Computed values

Mn₃O₂F₄ [P4₂/mnm, tetragonal], temperature: 600 K; r²SCAN+U; lattice thermal conductivity within one 100 nm grain (a): 2.9 W/(m K); lattice thermal conductivity within one 100 nm grain (b): 2.9 W/(m K); lattice thermal conductivity within one 100 nm grain (c): 4.9 W/(m K)